Calculated properties

Ba3Ge6O9N4 (space group P3), at 300 K by r2SCAN meta-GGA => κL along a in a single 100 nm grain 1.4 W/(m·K), lattice thermal conductivity along the b axis within a single 100 nm grain 1.4 W/(m·K), c-axis κph within one 100 nm crystallite 0.98 W/(m·K)
NiLaSrO4 (space group No. 63), at 300 K by r2SCAN+U => κL along a in a single 100 nm grain 3.6 W/(m·K), lattice thermal conductivity along the b axis within a single 100 nm grain 2.3 W/(m·K), c-axis κph within one 100 nm crystallite 3.7 W/(m·K)
NiGeSe3 (space group C2/m), at 600 K by r2SCAN+rVV10 => κL along a in a single 100 nm grain 0.39 W/(m·K), lattice thermal conductivity along the b axis within a single 100 nm grain 7.6 W/(m·K), c-axis κph within one 100 nm crystallite 0.41 W/(m·K)
ScFeF6 (space group No. 148), at 300 K by r2SCAN+U => κL along a in a single 100 nm grain 3.7 W/(m·K), lattice thermal conductivity along the b axis within a single 100 nm grain 3.7 W/(m·K), c-axis κph within one 100 nm crystallite 4.8 W/(m·K)
Sr3Ga2P4 (space group C2/c), at 600 K by r2SCAN meta-GGA => κL along a in a single 100 nm grain 0.95 W/(m·K), lattice thermal conductivity along the b axis within a single 100 nm grain 1.0 W/(m·K), c-axis κph within one 100 nm crystallite 0.91 W/(m·K)
GaInZnSe3S (space group No. 1), at 300 K by r2SCAN+rVV10 => κL along a in a single 100 nm grain 2.9 W/(m·K), lattice thermal conductivity along the b axis within a single 100 nm grain 3.0 W/(m·K), c-axis κph within one 100 nm crystallite 3.8 W/(m·K)
InYSe3 (space group No. 160), at 600 K by r2SCAN+rVV10 => κL along a in a single 100 nm grain 3.0 W/(m·K), lattice thermal conductivity along the b axis within a single 100 nm grain 3.0 W/(m·K), c-axis κph within one 100 nm crystallite 0.56 W/(m·K)
Fe2Se3 (space group No. 12), at 300 K by r2SCAN meta-GGA => κL along a in a single 100 nm grain 0.69 W/(m·K), lattice thermal conductivity along the b axis within a single 100 nm grain 1.1 W/(m·K), c-axis κph within one 100 nm crystallite 0.76 W/(m·K)
Nb3AgO8 (space group No. 72), at 300 K by r2SCAN meta-GGA => κL along a in a single 100 nm grain 2.2 W/(m·K), lattice thermal conductivity along the b axis within a single 100 nm grain 2.0 W/(m·K), c-axis κph within one 100 nm crystallite 1.9 W/(m·K)
CrGdTeO6 (space group No. 163), at 600 K by r2SCAN+U => κL along a in a single 100 nm grain 4.3 W/(m·K), lattice thermal conductivity along the b axis within a single 100 nm grain 4.3 W/(m·K), c-axis κph within one 100 nm crystallite 3.3 W/(m·K)
In5CsS8 (space group No. 12), at 300 K by r2SCAN meta-GGA => κL along a in a single 100 nm grain 0.55 W/(m·K), lattice thermal conductivity along the b axis within a single 100 nm grain 1.0 W/(m·K), c-axis κph within one 100 nm crystallite 0.51 W/(m·K)
Mn5CoO12 (space group No. 12), at 300 K by r2SCAN+U+rVV10 => κL along a in a single 100 nm grain 79 W/(m·K), lattice thermal conductivity along the b axis within a single 100 nm grain 70 W/(m·K), c-axis κph within one 100 nm crystallite 4.5 W/(m·K)